{"compound": "CuHg₂BSe₂S₂", "space_group": "P-4", "system": "m/n superlattice, m = 2, n = 2", "method": "r²SCAN", "median of the energy distribution of optical transitions [eV]": 3.018}
{"compound": "KTaN₂", "space_group": "Fd-3m", "method": "TASK", "median of the energy distribution of optical transitions [eV]": 5.855}
{"compound": "Rb₂InBiCl₆", "space_group": "Fm-3m", "method": "r²SCAN", "median of the energy distribution of optical transitions [eV]": 3.677}
{"compound": "CuAgSc₂S₄", "space_group": "P222₁", "system": "m/n superlattice, m = 2, n = 2", "method": "GGA-PBEsol", "median of the energy distribution of optical transitions [eV]": 3.914}
{"compound": "Ag3ScAl2O6", "space_group": "C2/m", "method": "r²SCAN+rVV10", "median of the energy distribution of optical transitions [eV]": 5.465}
{"compound": "CsTaAs₂O₈", "space_group": "C2/m", "method": "LAK", "median of the energy distribution of optical transitions [eV]": 9.893}
{"compound": "BaIn₄O₇", "space_group": "Pmmn", "method": "GGA-PBEsol", "median of the energy distribution of optical transitions [eV]": 7.162}
{"compound": "Pb₂Zn₂SeTe₃", "space_group": "P-4m2", "method": "r²SCAN", "median of the energy distribution of optical transitions [eV]": 3.622}
{"compound": "SiP", "space_group": "Pnnm", "method": "r²SCAN0", "median of the energy distribution of optical transitions [eV]": 5.661}
{"compound": "KTaO3", "space_group": "Pm-3m", "method": "HSE06+BSE", "median of the energy distribution of optical transitions [eV]": 6.163}
{"compound": "CdAs₂", "space_group": "I4₁22", "system": "(110)-plane biaxial strain: +1%", "method": "r²SCAN+D3(BJ)", "median of the energy distribution of optical transitions [eV]": 3.305}
{"compound": "Li2TlAsS4", "space_group": "I-42m", "method": "r²SCAN", "median of the energy distribution of optical transitions [eV]": 5.898}
{"compound": "CsIF₆", "space_group": "R-3", "method": "GGA-PBEsol", "median of the energy distribution of optical transitions [eV]": 7.883}
{"compound": "BeCaO2", "space_group": "I-42d", "system": "+1.5% biaxial strain in the (001) plane, other dimensions held", "method": "revTPSS", "median of the energy distribution of optical transitions [eV]": 9.076, "ΔE vs. the undeformed cell [meV/atom]": 5.060, "mean biaxial stress (tension positive) [GPa]": 5.561}
{"compound": "thortveitite-type Sc₂Si₂O₇", "system": "at p = 10 GPa", "method": "TASK", "median of the energy distribution of optical transitions [eV]": 12.18}
{"compound": "HfPt₂Se₆", "space_group": "C2/m", "system": "cell parameters taken from TiPt₂Se₆", "method": "r²SCAN+D3(BJ)", "median of the energy distribution of optical transitions [eV]": 2.747}
{"compound": "KSrSb", "space_group": "P4/nmm", "system": "cell parameters taken from KCaSb", "method": "r²SCAN", "median of the energy distribution of optical transitions [eV]": 3.861}
{"compound": "WSSe", "space_group": "Pnnm", "method": "TASK", "median of the energy distribution of optical transitions [eV]": 4.946}
{"compound": "Ca₃Ga₂O₆", "space_group": "I4/mmm", "system": "+1% uniaxial strain parallel to [100]", "method": "GGA-PBEsol", "median of the energy distribution of optical transitions [eV]": 8.158, "ΔE vs. the undeformed cell [meV/atom]": 0.083, "stress along the uniaxial loading direction (positive for tension) [GPa]": 0.263}
{"compound": "Mg₂SnO₃", "space_group": "P2/m", "method": "rSCAN", "median of the energy distribution of optical transitions [eV]": 2.566}
{"compound": "RbKCu₂C₄", "space_group": "P-4m2", "system": "m/n superlattice, m = 1, n = 1", "method": "r²SCAN", "median of the energy distribution of optical transitions [eV]": 4.392}